Simulation summary

Formula  Space group  System  Method  Result
monoclinic Pb4SSe2Te  P2/m  (001)-plane biaxial strain: -0.8%  GFN1-xTB (tight binding)  softest optical mode frequency at q = 0 (negative if unstable) -82.17 cm-1
tetragonal W2MoPd  P4/mmm  -  DFT-PBEsol  softest optical mode frequency at q = 0 (negative if unstable) 117.8 cm-1
tetragonal Zn3TeN4  I-42m  -  HISS  softest optical mode frequency at q = 0 (negative if unstable) 160.5 cm-1
cubic YHfPtPd  F-43m  -  vdW-DF2  softest optical mode frequency at q = 0 (negative if unstable) 49.95 cm-1
LaMn2AlGaC  P4mm  -  SevenNet-0 (machine-learned potential)  softest optical mode frequency at q = 0 (negative if unstable) 93.63 cm-1
NaSrSbCl6  P312  -  DFT-r2SCAN  softest optical mode frequency at q = 0 (negative if unstable) 19.42 cm-1
BaLuPd2P2  P-3m1  -  DFT-PBEsol  softest optical mode frequency at q = 0 (negative if unstable) 69.37 cm-1; e-ph resistivity at 300 K (I ∥ ab) 14.76 μΩ-cm; e-ph resistivity at 300 K (I ∥ c) 829.4 μΩ-cm; electron-phonon mass enhancement parameter λ 0.277; electronic mean free path at T = 300 K 11.85 nm
tetragonal Au2AgIn2Sn  P-4m2  -  DFT-r2SCAN  softest optical mode frequency at q = 0 (negative if unstable) 38.38 cm-1
orthorhombic SO2  P212121  -  PET-OMat-S+D3(BJ) (machine-learned potential)  softest optical mode frequency at q = 0 (negative if unstable) 56.93 cm-1
orthorhombic Ge8SiC  Imm2  (001)-plane biaxial strain: -3.6%  DFT-r2SCAN  softest optical mode frequency at q = 0 (negative if unstable) 62.98 cm-1
rhombohedral PtCu3  R-3m  -  EAM (force field)  softest optical mode frequency at q = 0 (negative if unstable) 55.53 cm-1
tetragonal SrNiZnAl2  I4mm  -  HISS  softest optical mode frequency at q = 0 (negative if unstable) 115.3 cm-1
BaS3  Aea2  -  DFT-r2SCAN  softest optical mode frequency at q = 0 (negative if unstable) 44.37 cm-1; mean high-frequency relative permittivity 4.530; direction-averaged n(0) 2.128
monoclinic InAlCl6  C2  (001)-plane biaxial strain: +0.5%  r2SCAN+D3(BJ)  softest optical mode frequency at q = 0 (negative if unstable) 83.77 cm-1
tetragonal Co2HfGe2  I4/mmm  -  DFT-HSE06  softest optical mode frequency at q = 0 (negative if unstable) 108.2 cm-1
Cd3Zn3S2Te4  Cm  +1.5% biaxial strain in the (001) plane  PET-OMAD-S (machine-learned potential)  softest optical mode frequency at q = 0 (negative if unstable) 24.79 cm-1